Simulation summary

Ca5Sm2Rh (R-3m)
functional: PBEsol
remark: 4f moments left out
magnetic moment: 0.00 μB/formula unit

TbTe (I4/mmm)
functional: r2SCAN
remark: not the ground state
magnetic moment: 0.00 μB/formula unit

lanthanum oxide (LaO) (Cmcm)
functional: r2SCAN+rVV10
magnetic moment: 0.00 μB per formula unit

MgVMo3N6 (P-6c2)
functional: r2SCAN
magnetic moment per formula unit: 1.06 μB

CoPt7Si2 (I4/mmm)
functional: LAK
remark: another spin order may be lower
magnetic moment: 3.02 μB per formula unit

KAg3TeSe (C2/m)
functional: r2SCAN+rVV10
net moment: 0.00 μB per formula unit

rubidium uranium bromide (RbUBr5) (C2/c)
functional: r2SCAN+U
total spin moment: 0.00 μB per formula unit

B2 VFe
functional: r2SCAN
total magnetic moment: 0.8 μB per formula unit